tetragonal CsNa2RbS2 (#99) by r2SCAN+rVV10 → electron effective mass 0.31 m_e